formula & symmetry & system & theory & share of the lattice thermal conductivity that is tunnelling between modes at 300 K by the Boltzmann equation in a learned potential, with one element's mass changed [%] & share of the heat-carrying phonons' scattering that is by four-phonon collisions at 300 K by the Boltzmann equation in a learned potential, with one element's mass changed [%] & free path beyond which half of the heat is carried at 300 K by the Boltzmann equation in a learned potential, with one element's mass changed [nm] & lattice thermal conductivity along a at 300 K by the Boltzmann equation in a learned potential, with one element's mass changed [W/(m K)] & lattice thermal conductivity along b at 300 K by the Boltzmann equation in a learned potential, with one element's mass changed [W/(m K)] & lattice thermal conductivity along c at 300 K by the Boltzmann equation in a learned potential, with one element's mass changed [W/(m K)] \\
\hline
TlCuTe2 & P-4m2, tetragonal & temperature: 300, mass of: Tl, mass: 114.8 & Boltzmann equation in PET-MAD, on a structure that the potential relaxed and DFT didn't, with Tl's mass set to 114.8 & 0.60 & 20.3 & 75.1 & 7.57 & 7.57 & 5.69 \\